DFT results

AFQMC run on SrMgO4 (space group C2) finished: energy of cohesion = 4.221 eV atom⁻¹
r2SCAN+rVV10 run on Tl2BiNpS4 (space group P2/m) finished: energy of cohesion = 4.05 eV atom⁻¹, crystallographic density D_x = 7.55 g/cm³
r2SCAN+rVV10 run on NpI3Br (space group Cmcm) finished: energy of cohesion = 3.32 eV atom⁻¹, crystallographic density D_x = 5.40 g/cm³
r2SCAN+rVV10 run on AlTa4Te8 (space group F-43m) finished: energy of cohesion = 4.83 eV atom⁻¹, E_form (SOC) = -0.426 eV atom⁻¹
r2SCAN+rVV10 run on SrLaO (space group C2/m) finished: energy of cohesion = 5.04 eV atom⁻¹, crystallographic density D_x = 3.59 g/cm³
r2SCAN run on Ba4Ga4Al (space group P42/n) finished: energy of cohesion = 2.94 eV atom⁻¹, crystallographic density D_x = 4.63 g/cm³
AFQMC run on strontium acetylide (space group P42/mnm) finished: energy of cohesion = 5.687 eV atom⁻¹
AFQMC run on GeS2 (space group I41/amd) finished: energy of cohesion = 3.353 eV atom⁻¹; vs experiment: GeS2 (phase not stated): cohesive energy = 3.63 eV per atom (heats of formation)
r2SCAN+rVV10 run on KNa2AcI6 (space group R3) finished: energy of cohesion = 3.19 eV atom⁻¹, crystallographic density D_x = 4.14 g/cm³, E_form (SOC) = -1.597 eV atom⁻¹
r2SCAN run on Na2NpN3 (space group C2/m) finished: energy of cohesion = 4.24 eV atom⁻¹, crystallographic density D_x = 6.43 g/cm³, E_form (SOC) = -0.807 eV atom⁻¹
r2SCAN run on CeYZn2As2O2 (space group P4mm) finished: energy of cohesion = 4.82 eV atom⁻¹, crystallographic density D_x = 6.31 g/cm³
r2SCAN+rVV10 run on K3Ac2NpTe6 (space group C2/m) finished: energy of cohesion = 4.18 eV atom⁻¹, crystallographic density D_x = 5.51 g/cm³, E_form (SOC) = -1.621 eV atom⁻¹